First-principles data

Crystal	Symmetry	Functional	Result
indium gallium fluoride InGaF6	R-3, #148	DFT-PBEsol	orientationally averaged refractive index in the long-wavelength limit 1.534; extraordinary minus ordinary refractive index 0.012
Ge2SeS2	Cc, #9	DFT-PBEsol	orientationally averaged refractive index in the long-wavelength limit 2.584